Within HSE06, Al2VO5 (C2/c) is found to have a theoretical VBM–CBM gap of 3.21 eV.
Pnma Sb2Se3(100) on Pbam PbZrO3(100) was studied in r2SCAN+rVV10, where its work per unit area to separate the interface into two free surfaces equals 0.62 J m⁻², its shortest nearest-neighbor distance across the interface equals 1.97 Å and its potential step due to the interface dipole equals 0.63 eV.
BaPdScTe3 (P21/m) was studied in HSE06, where its theoretical VBM–CBM gap equals 0.00 eV.
the Ba2PtO3(101) surface (Immm) (Ba termination above O, from the bulk band edges) was studied in r2SCAN (remark: The ionisation energy lies outside the usual range, so it may be wrong), where its valence band maximum below the vacuum level equals 1.77 eV.